DFT-PBE run on Hf1 O6 Zr2 in P3̄m1, #164 finished: cell volume = 99.98 Å³, number of atoms in the cell = 9